Simulation summary

ZnNiCr4S8 (space group F-43m) by r²SCAN (remark: without LO-TO splitting) → highest Γ-point phonon frequency 390 cm⁻¹
CaMg2Pt3 (space group P4/mmm) by GGA-PBEsol (remark: without LO-TO splitting) → highest Γ-point phonon frequency 323 cm⁻¹
TiGe (space group Pnma) by HSE (remark: without LO-TO splitting) → highest Γ-point phonon frequency 314 cm⁻¹
ZrF4 (space group P2_1/c) by r²SCAN (remark: without LO-TO splitting) → highest Γ-point phonon frequency 650 cm⁻¹